Simulation summary

With r2SCAN meta-GGA, we obtain for a (110)-oriented MgHfZrAg surface (space group P4mm, tetragonal) (11.1 Å film) a mean distance to the nearest neighbour of 2.889 Å, a distance between the film's outermost nuclei of 9.063 Å and a shortest distance between two atoms of 2.775 Å.
Calculations on a (110)-oriented LiTaRuSi surface (space group F-43m, cubic) (19.1 Å film) with r2SCAN meta-GGA yield a mean distance to the nearest neighbour of 2.558 Å, a distance between the film's outermost nuclei of 19.26 Å and a shortest distance between two atoms of 2.446 Å.
Calculations on Ti4RuFe3 (space group I4/mmm, tetragonal) (-2.25% biaxial strain in the (001) plane, other dimensions held) with r2SCAN meta-GGA yield a mean distance to the nearest neighbour of 2.530 Å, a shortest distance from Fe to its first shell of neighbours of 2.518 Å and a longest distance from Fe to its first shell of neighbours of 2.557 Å.
Calculations on IrNiSn4 (space group P4/mmm, tetragonal) (on the lattice of CoNiSn4) with r2SCAN meta-GGA yield a mean distance to the nearest neighbour of 2.654 Å and a mean distance from the Ir site to its 8 nearest neighbours of 2.698 Å.
With r2SCAN meta-GGA, we obtain for a (110)-oriented IrSbAs surface (space group P2_1/c, monoclinic) (8.5 Å film) a mean distance to the nearest neighbour of 2.461 Å, a distance between the film's outermost nuclei of 8.615 Å and a shortest distance between two atoms of 2.312 Å.
With r2SCAN+D3(BJ), we obtain for WSSe (space group R3m, rhombohedral) (+1.5% biaxial strain in the (0001) plane, other dimensions held) a mean distance to the nearest neighbour of 2.461 Å, a shortest distance from W to its first shell of neighbours of 2.423 Å and a longest distance from W to its first shell of neighbours of 2.535 Å.
Calculations on ZrSnSe2Te2 (space group P-3m1) (on the lattice of ZrPtSe2Te2) with r2SCAN+D3(BJ) yield a mean distance to the nearest neighbour of 2.783 Å and a mean distance from the Sn site to its 6 nearest neighbours of 2.868 Å.
With r2SCAN+D3(BJ), we obtain for AlSBr (space group C2/m, monoclinic) (on the lattice of AlSCl) a mean distance to the nearest neighbour of 2.254 Å and a mean distance from the Br site to its first shell of neighbours of 2.245 Å.
With r2SCAN meta-GGA, we obtain for a (10-10)-oriented Zr3Ir2RhGa3 surface (space group P-62m, hexagonal) (12.4 Å film) a mean distance to the nearest neighbour of 2.625 Å, a distance between the film's outermost nuclei of 10.67 Å and a shortest distance between two atoms of 2.551 Å.
Calculations on WTa6 (space group I4/mmm, tetragonal) (on the lattice of WMo6) with r2SCAN meta-GGA yield a mean distance to the nearest neighbour of 2.725 Å and a mean distance from the Ta site to its 8 nearest neighbours of 2.739 Å.
Calculations on the (110) surface of MgSnBi2 (space group I-42d) (9.5 Å film) with r2SCAN meta-GGA yield a mean distance to the nearest neighbour of 2.874 Å, a distance between the film's outermost nuclei of 8.074 Å and a shortest distance between two atoms of 2.810 Å.
Calculations on a (110)-oriented PtGe2 surface (space group Pnnm, orthorhombic) (16.9 Å film) with r2SCAN meta-GGA yield a mean distance to the nearest neighbour of 2.500 Å, a distance between the film's outermost nuclei of 15.25 Å and a shortest distance between two atoms of 2.463 Å.
Calculations on CaAl2Sb (space group P4/mmm, tetragonal) with r2SCAN meta-GGA (remark: doubtful: the k-mesh, or the interpolation on it, may be too coarse) yield a mean distance to the nearest neighbour of 3.108 Å, a lattice constant a of 4.395 Å and a lattice constant c of 4.661 Å.
With HSE06 hybrid DFT, we obtain for a (11-20)-oriented ordered AlAs0.5Sb0.5 surface (space group P3m1, trigonal) (6.3 Å film) a mean distance to the nearest neighbour of 2.511 Å, a distance between the film's outermost nuclei of 4.883 Å and a shortest distance between two atoms of 2.406 Å.
With HSE06+D3, we obtain for CBrF3 (space group Cmc21) (on the lattice of CClF3) a mean distance to the nearest neighbour of 1.447 Å and a mean distance from the Br site to its first shell of neighbours of 1.911 Å.
Calculations on SrCr2C2 (space group I4/mmm, tetragonal) (+1% biaxial strain in the (001) plane, other dimensions held) with r2SCAN meta-GGA yield a mean distance to the nearest neighbour of 2.256 Å, a shortest distance from Sr to its first shell of neighbours of 3.262 Å and a longest distance from Sr to its first shell of neighbours of 3.713 Å.
With r2SCAN meta-GGA, we obtain for a (001)-oriented Ca6Pt5Au surface (space group Immm, orthorhombic) (7.3 Å film) a mean distance to the nearest neighbour of 2.947 Å, a distance between the film's outermost nuclei of 5.105 Å and a shortest distance between two atoms of 2.875 Å.
With DFT (PBEsol), we obtain for a (110)-oriented Cr2Rh3Zn surface (space group P4/mmm, tetragonal) (6.3 Å film) a mean distance to the nearest neighbour of 2.494 Å, a distance between the film's outermost nuclei of 4.570 Å and a shortest distance between two atoms of 2.416 Å.
Calculations on the (100) surface of KFeAgF6 (space group C2) (11.8 Å film) with HSE06 hybrid DFT yield a mean distance to the nearest neighbour of 2.002 Å, a distance between the film's outermost nuclei of 10.65 Å and a shortest distance between two atoms of 1.810 Å.
Calculations on CdHg3Zn4Se8 (space group P3m1, trigonal) (on the lattice of CdHg3Zn4S8) with r2SCAN meta-GGA yield a mean distance to the nearest neighbour of 2.413 Å and a mean distance from the Se site to its 4 nearest neighbours of 2.454 Å.
Calculations on the (0001) surface of PdCu3Ga3 (space group P63/m) (10.4 Å film) with r2SCAN meta-GGA yield a mean distance to the nearest neighbour of 2.565 Å, a distance between the film's outermost nuclei of 8.755 Å and a shortest distance between two atoms of 2.523 Å.
Calculations on BaHfP2O8 (space group C2/m, monoclinic) (+1.5% uniaxial strain along [001], other dimensions held) with r2SCAN meta-GGA yield a mean distance to the nearest neighbour of 1.683 Å, a shortest distance from P to its first shell of neighbours of 1.513 Å and a longest distance from P to its first shell of neighbours of 1.553 Å.
With r2SCAN meta-GGA, we obtain for a (0001)-oriented Au2Ag3 surface (space group R-3m, rhombohedral) (11.8 Å film) a mean distance to the nearest neighbour of 2.896 Å, a distance between the film's outermost nuclei of 9.440 Å and a shortest distance between two atoms of 2.887 Å.
Calculations on a nanosheet of GeO (space group Pmn2_1, orthorhombic) (1 layer) with r2SCAN+rVV10 yield a mean distance to the nearest neighbour of 1.933 Å, a height between the outermost atoms of 2.311 Å, a lattice constant a of 2.956 Å and a lattice constant b of 4.190 Å.
With r2SCAN meta-GGA, we obtain for a (110)-oriented TiRuRhIn surface (space group F-43m, cubic) (4.4 Å film) a mean distance to the nearest neighbour of 2.451 Å, a distance between the film's outermost nuclei of 3.019 Å and a shortest distance between two atoms of 2.302 Å.
Calculations on a (100)-oriented PdCu3 surface (space group I4/mmm, tetragonal) (9.2 Å film) with r2SCAN meta-GGA yield a mean distance to the nearest neighbour of 2.544 Å, a distance between the film's outermost nuclei of 7.482 Å and a shortest distance between two atoms of 2.525 Å.
With r2SCAN meta-GGA, we obtain for In2AlNAs2 (space group I-4m2, tetragonal) (+1% biaxial strain in the (001) plane, other dimensions held) a mean distance to the nearest neighbour of 2.362 Å, a shortest distance from N to its first shell of neighbours of 2.276 Å and a longest distance from N to its first shell of neighbours of 2.276 Å.
With HSE06+D3, we obtain for NaBO2 (space group C2/c, monoclinic) (on the lattice of AgBO2) a mean distance to the nearest neighbour of 1.668 Å and a mean distance from the Na site to its 2 nearest neighbours of 2.263 Å.
With rev-vdW-DF2, we obtain for ZnS (space group P6_222, hexagonal) (remark: doubtful) a mean distance to the nearest neighbour of 2.376 Å.
Calculations on In3Al2N2P3 (space group R3m, rhombohedral) (-3% biaxial strain in the (0001) plane, other dimensions held) with r2SCAN meta-GGA yield a mean distance to the nearest neighbour of 2.181 Å, a shortest distance from In to its first shell of neighbours of 2.139 Å and a longest distance from In to its first shell of neighbours of 2.517 Å.
Calculations on Sb2Te3 (space group R-3m, rhombohedral) (+1.5% biaxial strain in the (10-10) plane, other dimensions held) with r2SCAN+D3(BJ) yield a mean distance to the nearest neighbour of 3.025 Å, a shortest distance from Sb to its first shell of neighbours of 2.984 Å and a longest distance from Sb to its first shell of neighbours of 3.217 Å.
With r2SCAN meta-GGA, we obtain for CdIr2Sn2 (space group P-3m1, trigonal) (+3% biaxial strain in the (0001) plane, other dimensions held) a mean distance to the nearest neighbour of 2.718 Å, a shortest distance from Ir to its first shell of neighbours of 2.681 Å and a longest distance from Ir to its first shell of neighbours of 2.862 Å.